When FeNb3Te6 in No. 182 is calculated with r2SCAN+rVV10, the E_f is -0.45 eV/atom.
We ran r2SCAN+rVV10 on amorphous C0.37Si0.32N0.31 (2.604 g/cc) (remark: a learned potential made the glass; this method failed its lab check; its conductivities tend to be low) and found that its vibrational thermal conductivity at 100 K in the Allen–Feldman model is 0.459 W/(m·K), its vibrational thermal conductivity at 150 K in the Allen–Feldman model is 0.746 W/(m·K), its vibrational thermal conductivity at 200 K in the Allen–Feldman model is 0.965 W/(m·K), its vibrational thermal conductivity at 250 K in the Allen–Feldman model is 1.12 W/(m·K), its vibrational thermal conductivity at 400 K in the Allen–Feldman model is 1.39 W/(m·K) and its vibrational thermal conductivity at 500 K in the Allen–Feldman model is 1.47 W/(m·K).
When La4NiPt2 in No. 12 is calculated with r2SCAN, the density of states at the Fermi level is 0.68 per eV per atom.
When niobium dioxide in No. 12 (temp. 300 K) is calculated with r2SCAN, the cubic anharmonicity of the forces at classical thermal amplitudes as a percentage of the harmonic term is 15, the percentage contribution of four-phonon processes to the scattering of heat-carrying phonons is 5 and the wave-like tunneling share of κ_L in percent is 2.
We ran r2SCAN+rVV10 on Sr2BiGaSe5 in Cmc21 (at 300 K) and found that its phonon frequency below which 50% of the heat is carried is 33 1/cm and its phonon frequency below which 90% of the heat is carried is 109 1/cm.
When Y2Ni2Ga in C2/c is calculated with r2SCAN, the reflectance at 450 nm is 53 %, the reflectance at 550 nm is 54 %, the reflectance at 633 nm is 57 % and the reflectance at 650 nm is 58 %.
We ran r2SCAN on MgCd2Zn3S6 in No. 156 (P3m1-type order, 29% pairs of dissimilar atoms) and found that its total energy minus that of the P3m1 configuration in which 14% of pairs are unlike is 1.462 meV per atom.
When SrYAgTe3 in No. 62 (temp. 300 K) is calculated with r2SCAN+rVV10, the cubic anharmonicity of the forces at classical thermal amplitudes as a percentage of the harmonic term is 22, the percentage contribution of four-phonon processes to the scattering of heat-carrying phonons is 10 and the wave-like tunneling share of κ_L in percent is 15.
When a SmTiO3Cl(010) slab in No. 12 (top layer SmTiO3Cl, then SmTiO3Cl) is calculated with r2SCAN, the Δz of surface Cl (positive away from the slab center) is 0.20 Å, the Δz of surface Sm (positive away from the slab center) is -0.07 Å and the Δz of surface Ti (positive away from the slab center) is -0.22 Å.
We ran GW (G0W0 from r2SCAN) on ordered GeS0.75Te0.25 in No. 12 and found that its computed VBM–CBM gap is 0.20 eV.
When IrAsBr2 in No. 156 is calculated with HSE06, the computed E_g^dir is 2.81 eV, the bandgap calculated with spin–orbit coupling (SOC) is 2.09 eV and the computed minimum direct band gap with spin-orbit coupling is 2.55 eV.
When BaFe2(P2O7)2 in P-1 (at 600 K) is calculated with r2SCAN+U, the cubic anharmonicity of the forces at classical thermal amplitudes as a percentage of the harmonic term is 18, the percentage contribution of four-phonon processes to the scattering of heat-carrying phonons is 15 and the wave-like tunneling share of κ_L in percent is 26.
We ran r2SCAN on K4ZnSb2 in No. 166 (remark: without LO-TO splitting) and found that its ω_max(Γ) is 285 1/cm.
When CrGa in No. 129 is calculated with MACE-MPA-0 (machine-learned potential), the bulk modulus B_0 is 95 GPa.
When Na2ReO3 in No. 193 (temp. 600 K) is calculated with r2SCAN, the median phonon mean free path for heat conduction is 11 nm, the thermal-conductivity-weighted median phonon group velocity is 2.3 km s⁻¹ and the median phonon scattering time for heat-carrying modes is 4.4 ps.
We ran r2SCAN on LiBaB9O15 in R3c and found that its density of states effective mass for electrons is 0.63 m₀, its effective density of states for electrons at T = 300 K is 1.3e+19 cm^-3, its gap to the next-higher conduction band is 1.03 eV, its effective hole mass is 24 m₀, its effective hole mass for density of states calculations is 15 m₀ and its effective density of states for holes at T = 300 K is 1.5e+21 cm^-3.